* TaCr2TiC2 (#194): HSEsol (remark: doubtful: the cells may be in different spin or electronic states, so their differences needn't come from the stated change) conventional cell volume 130.3 Å³, number of atoms in the cell 12
* Mo2CSi (#25): DFT-LDA conventional cell volume (Z = 1) 49.54 Å³
* ordered InP0.6As0.4 (#119): r²SCAN conventional cell volume (20 atoms) 536.4 Å³
* Os2LaNa3Si2O12 (#201): HSE conventional cell volume (Z = 2) 404.0 Å³, volume per atom 10.10 Å³
* Ti3CuZn2 (P4/mmm): AM05 conventional cell volume (Z = 1) 87.15 Å³, volume per atom 14.53 Å³
* InSe (#166): r²SCAN+rVV10 conventional cell volume (hexagonal axes, 12 atoms) 355.2 Å³
* Ni4Ca5 (#12): r²SCAN conventional cell volume 412.6 Å³, number of formula units Z 2, volume per atom 22.92 Å³
* In3Pd2Au (#123): GGA-PBEsol conventional cell volume (Z = 1) 107.6 Å³, volume per atom 17.93 Å³
* NiPtW6 (#123): MACE-MPA-0 (machine-learned potential) conventional cell volume 121.1 Å³, number of formula units Z 1
* CuSrSeF (#129): r²SCAN conventional cell volume 145.4 Å³, number of atoms in the cell 8
* RhTe2 (#58): r²SCAN+rVV10 conventional cell volume 142.9 Å³, number of atoms in the cell 6
* rock-salt GaN (Fm-3m): GGA-PBEsol conventional cell volume 75.30 Å³, number of atoms in the cell 8
* In2Au2MgSr (#164): r²SCAN+SOC conventional cell volume (Z = 1) 144.6 Å³, volume per atom 24.11 Å³
* SiGe (P63/mmc): GGA-PBEsol conventional cell volume (4 atoms) 70.31 Å³
* Sc2Se2Te (#71): r²SCAN conventional cell volume (Z = 2) 270.5 Å³, volume per atom 27.05 Å³
* ScCaRbBr6 (#163): r²SCAN+rVV10 conventional cell volume (18 atoms) 644.8 Å³
* PbSr (#123): GGA-PBE conventional cell volume 69.12 Å³, number of formula units Z 1
* zinc-blende HgTe: DFT-LDA conventional cell volume 268.9 Å³, number of formula units Z 4
* HfSi5N8 (I-4): PET-MAD-S 1.6 (machine-learned potential) conventional cell volume (Z = 2) 292.7 Å³
* AlBP2 (#160): DFT-LDA conventional cell volume (hexagonal axes, 12 atoms) 188.6 Å³
* TlO2H (#31): r²SCAN conventional cell volume (Z = 2) 90.56 Å³
* Hg3Dy (#194): r²SCAN conventional cell volume 185.3 Å³, number of atoms in the cell 8
* Hf4CN (#65): GGA-PBE conventional cell volume 191.2 Å³, number of formula units Z 2, volume per atom 15.93 Å³
* Pt2Mo (#71): PET-OMat-S (machine-learned potential) conventional cell volume (6 atoms) 92.16 Å³